First-principles data

CoZnAc2O6 (Fm-3m)
functional: r2SCAN with spin–orbit coupling
MCA constant: 0.21 MJ/m³
magnetic anisotropy energy (MAE): 0.16 meV per magnetic atom

RhMnSe2 (Pmm2)
functional: r2SCAN with spin–orbit coupling
MCA constant: 0.92 MJ/m³
magnetic anisotropy energy (MAE): 0.47 meV per magnetic atom

SnInCu4Mn2 (R-3m)
functional: r2SCAN with spin–orbit coupling
MCA constant: 0.021 MJ/m³
magnetic anisotropy energy (MAE): 0.0078 meV per magnetic atom
μ₀M_spin: 0.80 T

Co14NiGe (Amm2)
functional: r2SCAN with spin–orbit coupling
MCA constant: 0.13 MJ/m³
magnetic anisotropy energy (MAE): 0.0095 meV per magnetic atom
magnetic hardness parameter √(K/(μ₀M_s²)): 0.24
upper limit of the energy product: 234 kJ/m³
μ₀M_spin: 1.69 T

TiTe (Pnma)
functional: r2SCAN with spin–orbit coupling
MCA constant: 0.31 MJ/m³
magnetic anisotropy energy (MAE): 0.088 meV per magnetic atom

MnCa5O6 (C2/m)
functional: r2SCAN with spin–orbit coupling
MCA constant: 0.0095 MJ/m³
magnetic anisotropy energy (MAE): 0.0094 meV per magnetic atom

FeV5 (Cmmm)
functional: r2SCAN with spin–orbit coupling
MCA constant: 0.076 MJ/m³
magnetic anisotropy energy (MAE): 0.018 meV per magnetic atom